According to DFT (PBE), trirutile NiTa₂O₆ has a high-frequency relative permittivity of 6.59.
At the hybrid DFT (HSE06) level, Ag₂BeSiS₄ (No. 82) shows a high-frequency relative permittivity of 5.53, an index of refraction of 2.35, a birefringence of 0.090, a normal-incidence reflectance below the band gap of 0.163 and an electronic dipole polarizability of 22.0 Å³ per formula unit.
At the DFT (r2SCAN) level, Nb₂RuPtSn₂ (No. 122) shows a high-frequency relative permittivity of 21.8, an ε_ionic of 11.1, an index of refraction of 4.67, a birefringence of 0.008, a normal-incidence reflectance below the band gap of 0.419 and an electronic dipole polarizability of 25.0 Å³ per formula unit.
According to hybrid DFT (HSE06), U(C2O4)2·2H2O (C2/c) has a high-frequency relative permittivity of 2.86, an index of refraction of 1.69, a birefringence of 0.209, a normal-incidence reflectance below the band gap of 0.066 and an electronic dipole polarizability of 18.4 Å³ per formula unit.
At the r2SCANh level, ZnHfN₂ (No. 156) shows a high-frequency relative permittivity of 6.98, a lowest optical phonon frequency at Γ of 92 cm⁻¹ and a highest zone-centre phonon wavenumber with the longitudinal-optical (LO) correction of 763 cm⁻¹.
At the DFT (r2SCAN) level, Zn₂GaTaN₄ (No. 31) shows a high-frequency relative permittivity of 5.99, an ε_ionic of 5.33, an index of refraction of 2.45, a birefringence of 0.091, a normal-incidence reflectance below the band gap of 0.176 and an electronic dipole polarizability of 14.6 Å³ per formula unit.
At the DFT (r2SCAN) level, Zr2Pt2GaBi (I-42d) shows a high-frequency relative permittivity of 17.7, an ε_ionic of 4.23, an index of refraction of 4.21, a birefringence of 0.011, a normal-incidence reflectance below the band gap of 0.379 and an electronic dipole polarizability of 25.9 Å³ per formula unit.
At the DFT (r2SCAN) level, MgNbVO₆ (No. 102) (remark: has imaginary modes) shows a high-frequency relative permittivity of 7.17, an index of refraction of 2.68, a birefringence of 0.011, a normal-incidence reflectance below the band gap of 0.208, an electronic dipole polarizability of 15.4 Å³ per formula unit and a frequency of the highest polar LO mode of 848 cm⁻¹.